Simulation summary

At the r²SCAN-L level, RhSn2 (Fm-3m) shows a unit cell volume (12 atoms) of 260.6 Å³. At the PET-OMAD-S (machine-learned potential) level, Sn2PbSi5 (Cmm2) shows a unit cell volume of 406.3 Å³ and a number of atoms in the cell of 16. At the MACE-MPA-0 (machine-learned potential) level, cubic SrTiO3 shows a cell volume of 61.32 Å³ and a number of formula units Z of 1. According to r²SCANh, Cs2UO4 (I4/mmm) has a cell volume V of 287.9 Å³, a number of formula units Z of 2 and a volume per atom of 20.57 Å³. According to r²SCAN, BaNi2P4 (Cmce) has a volume of the unit cell (28 atoms) of 494.2 Å³. According to SevenNet-l3i5 (machine-learned potential), Ru8GeSi7 (R3) has a unit cell volume (hexagonal axes) of 649.6 Å³ and a number of formula units Z of 3. At the HSE06 level, K2AgBr7 (I4/mmm) shows a unit cell volume of 735.1 Å³ and a number of formula units Z of 2. According to SCAN, Th2BiN2 (I4/mmm) has a volume of the conventional unit cell of 231.6 Å³ and a number of formula units Z of 2. According to PBE+D3(BJ), Al6P4SbAs (Cm) has a volume of the unit cell of 531.5 Å³ and a number of formula units Z of 2. At the r²SCAN level, HfTiMoCo (F-43m) shows a cell volume (16 atoms) of 246.5 Å³. According to r²SCAN, La2CoMnO6 (C2/m) has a unit cell volume (20 atoms) of 233.4 Å³. According to r²SCAN+SOC, Sr4Al3Ga3 (Amm2) has a cell volume V of 582.7 Å³ and a number of formula units Z of 2.